formula & symmetry & system & functional & result \\
\hline
ordered Al₀.₇₅Ga₀.₂₅O & P1, triclinic & [001] axis strained uniaxially by -1.2% & r²SCAN & lowest optical phonon at the zone centre (negative if imaginary) 140.3 cm⁻¹; mean electronic relative permittivity 3.877; long-wavelength refractive index (mean over directions) 1.969 \\
sodium lead iodide Na₂PbI₄ & Cmmm, orthorhombic & - & r²SCAN & lowest optical phonon at the zone centre (negative if imaginary) 33.72 cm⁻¹; mean electronic relative permittivity 3.984; long-wavelength refractive index (mean over directions) 1.996 \\
hafnium selenide HfSe₂ & P6₃mc, hexagonal & - & r²SCAN+rVV10 & lowest optical phonon at the zone centre (negative if imaginary) 16.82 cm⁻¹ \\
chromium oxide CrO₂ & R3m, rhombohedral & - & rVV10 & lowest optical phonon at the zone centre (negative if imaginary) 445.0 cm⁻¹ \\
titanium gallium antimonide TiGaSb & P4/nmm, tetragonal & - & PET-OMat-S (machine-learned potential) & lowest optical phonon at the zone centre (negative if imaginary) 74.62 cm⁻¹ \\
Al5PAsSb3 & Imm2 & - & r²SCAN+D3(BJ) & lowest optical phonon at the zone centre (negative if imaginary) 57.59 cm⁻¹ \\
Ga₂In₃P₃Sb₂ & R3m, rhombohedral & [11̄00] axis strained uniaxially by +3% & r²SCAN & lowest optical phonon at the zone centre (negative if imaginary) 27.31 cm⁻¹ \\
Ge₂S₂SeTe & P3m1, trigonal & with the lattice vectors of Sn₂S₂SeTe & r²SCAN+rVV10 & lowest optical phonon at the zone centre (negative if imaginary) 17.09 cm⁻¹ \\
intermetallic TaNb₂Cr₂Mo & Cmmm, orthorhombic & - & MACE-MPA-0 (machine-learned potential) & lowest optical phonon at the zone centre (negative if imaginary) 61.54 cm⁻¹ \\
Hg5S2Se3 & Imm2 & - & Stillinger-Weber (force field) & lowest optical phonon at the zone centre (negative if imaginary) 40.18 cm⁻¹ \\
LaFClI & R3m, rhombohedral & (0001)-plane biaxial strain: -1.5% & HSE06+D3 & lowest optical phonon at the zone centre (negative if imaginary) 79.97 cm⁻¹ \\
iridium gallium sulfide IrGaS & Pmn2₁, orthorhombic & - & GGA-PBEsol & lowest optical phonon at the zone centre (negative if imaginary) 93.88 cm⁻¹ \\
Ti2Rh & I4/mmm & -3.6% biaxial strain in the (001) plane, other dimensions held & PET-OMAD-S (machine-learned potential) & lowest optical phonon at the zone centre (negative if imaginary) 210.6 cm⁻¹ \\
titanium boride Ti₂B & R3m, rhombohedral & - & r²SCAN & lowest optical phonon at the zone centre (negative if imaginary) 79.51 cm⁻¹ \\
GaSbSSe₃ & P1, triclinic & - & PET-OMat-S+D3(BJ) (machine-learned potential) & lowest optical phonon at the zone centre (negative if imaginary) 40.56 cm⁻¹ \\
cesium rubidium technetium oxide CsRb₂TcO₄ & I4̄, tetragonal & - & GGA-PBEsol & lowest optical phonon at the zone centre (negative if imaginary) 45.64 cm⁻¹ \\